First-principles data

Formula  Symmetry  Functional  Cell volume per atom [Å^3/atom]
monoclinic Ga₂Ge₂O₇  C2/m  PBEsol  11